Computed values

OsAs6O12 in R-3 by r2SCAN+D3(BJ) → unit cell volume (hexagonal axes) 806.7 Å³, number of formula units Z 3
La3ScS4 in Pm-3m by SevenNet-0 (machine-learned potential) → unit cell volume (8 atoms) 190.0 Å³
AgCu4 in I4/m by HSE06 → unit cell volume (Z = 2) 131.9 Å³
β-AuSe in C2/m by PBEsol → unit cell volume (8 atoms) 177.4 Å³
Y2ScAlO6 in P4/mmm by MACE-MPA-0 (machine-learned potential) → unit cell volume (Z = 1) 116.3 Å³, volume per atom 11.63 Å³
MgHg3TeSe3 in Cm by PET-OMat-S+D3(BJ) (machine-learned potential) → unit cell volume 480.3 Å³, number of formula units Z 2
SrCa2PbTe4 in P2/m by PET-MAD-S 1.6 (machine-learned potential) → unit cell volume 274.4 Å³, number of atoms in the cell 8
CoNi in P4/nmm by PET-OMat-S (machine-learned potential) → unit cell volume (4 atoms) 43.19 Å³, volume per atom 10.80 Å³